DFT results

compound  space group  system  theory  remark  result
monoclinic Y4SiGeTe2  P2/m  -  optB88-vdW  -  electronic DOS in a window of about ±0.4 eV centered on the Fermi energy 0.223 states/eV per atom
trigonal MoNb6TaC4  P3m1  -  optB88-vdW  -  electronic DOS in a window of about ±0.4 eV centered on the Fermi energy 0.476 states/eV per atom
monoclinic Ni7Co5Fe4  P2/m  neutral vacancy on the Fe sublattice (site 3 of 4), 32-atom cell  hybrid DFT (HSE06)  -  electronic DOS in a window of about ±0.4 eV centered on the Fermi energy 0.234 states/eV per atom; spin polarization around the Fermi energy -14.91 %; total spin magnetic moment of the cell 51.99 μB; maximum local spin moment 3.363 μB
cubic BiLa6Se8  Fm-3m  -  PBEsol+U  -  electronic DOS in a window of about ±0.4 eV centered on the Fermi energy 0.533 states/eV per atom
orthorhombic WNb2TaSe8  Pmm2  neutral vacancy on the Se sublattice (next to 1 Nb and 2 Ta), 24-atom cell  vdW-DF-cx  -  electronic DOS in a window of about ±0.4 eV centered on the Fermi energy 0.447 states/eV per atom
rhombohedral Cu3Mg2Ge  R-3m  As incorporated on the Ge sublattice, 1 in 4  vdW-DF-cx  -  electronic DOS in a window of about ±0.4 eV centered on the Fermi energy 0.261 states/eV per atom
Ta4CuTe4Se4  I-4m2  neutral B interstitial, 26-atom cell  r2SCAN+D3(BJ)-ATM+SOC  -  electronic DOS in a window of about ±0.4 eV centered on the Fermi energy 0.359 states/eV per atom
orthorhombic perovskite OsNaO3  -  -  r2SCAN+rVV10  -  electronic DOS in a window of about ±0.4 eV centered on the Fermi energy 0.606 states/eV per atom
trigonal VWTa2O8  P3m1  -  r2SCAN+rVV10  doubtful: the cells may be in different spin or electronic states, so their differences needn't come from the stated change  electronic DOS in a window of about ±0.4 eV centered on the Fermi energy 0.327 states/eV per atom; spin polarization around the Fermi energy -17.11 %
tetragonal YMg2Si2  P4/mmm  -  DFT (PBEsol)  -  electronic DOS in a window of about ±0.4 eV centered on the Fermi energy 0.327 states/eV per atom
rhombohedral Ag4GeSb3Te8  R-3m  neutral vacancy on the Ag sublattice (site 1 of 2), 32-atom cell  HISS  -  electronic DOS in a window of about ±0.4 eV centered on the Fermi energy 0.257 states/eV per atom
tetragonal LiCuY2C  P4/mmm  -  DFT (r2SCAN)  -  electronic DOS in a window of about ±0.4 eV centered on the Fermi energy 0.740 states/eV per atom; highest Γ-point phonon frequency of the simulation cell 654.4 1/cm
cubic Ag7Pt  Fm-3m  neutral vacancy on the Ag sublattice (next to 10 Ag and 2 Pt), 32-atom cell  r2SCAN+SOC  -  electronic DOS in a window of about ±0.4 eV centered on the Fermi energy 0.246 states/eV per atom
monoclinic PtNiTa  C2/m  at 6 GPa  DFT (PBEsol)  -  electronic DOS in a window of about ±0.4 eV centered on the Fermi energy 0.518 states/eV per atom
tetragonal NbBe12  I4/mmm  neutral Nb-on-Be antisite defect (12-fold site), 52-atom cell  DFT-LDA  -  electronic DOS in a window of about ±0.4 eV centered on the Fermi energy 0.204 states/eV per atom
monoclinic Nb4Ta2Si5  C2/c  neutral Nb-on-Ta antisite defect, 44-atom cell  r2SCAN+SOC  -  electronic DOS in a window of about ±0.4 eV centered on the Fermi energy 0.472 states/eV per atom
monoclinic Zr2Ti2Se7Te  Pm  -  vdW-DF  -  electronic DOS in a window of about ±0.4 eV centered on the Fermi energy 0.294 states/eV per atom
trigonal ordered Sn0.5Ge0.5Pb5  P3m1  -  DFT (PBEsol)  -  electronic DOS in a window of about ±0.4 eV centered on the Fermi energy 0.287 states/eV per atom
trigonal Al5InP4Sb2  P3m1  Ge incorporated on the Sb sublattice (next to 1 Al and 3 In), 1 in 6  MS-B86bl  -  electronic DOS in a window of about ±0.4 eV centered on the Fermi energy 0.059 states/eV per atom
orthorhombic NiNbGe  Pnma  -  HSE03  -  electronic DOS in a window of about ±0.4 eV centered on the Fermi energy 0.457 states/eV per atom
cubic Ga6CrLa2  Fm-3m  neutral native Cr interstitial, 36-atom cell  DFT (r2SCAN)  not the ground state; doubtful  electronic DOS in a window of about ±0.4 eV centered on the Fermi energy 0.380 states/eV per atom; spin polarization around the Fermi energy 2.63 %; total spin magnetic moment of the cell 6.947 μB; maximum local spin moment 2.892 μB
Mg4Sc3Ag  P4/mmm  -  r2SCAN+D3(BJ)-ATM  -  electronic DOS in a window of about ±0.4 eV centered on the Fermi energy 0.770 states/eV per atom
Cd4SnS4Se  Cm  -  DFT (PBEsol)  -  electronic DOS in a window of about ±0.4 eV centered on the Fermi energy 0.103 states/eV per atom
rhombohedral Zn2IrMgO6  R3  neutral H interstitial, 40-atom cell  DFT (r2SCAN)  -  electronic DOS in a window of about ±0.4 eV centered on the Fermi energy 0.528 states/eV per atom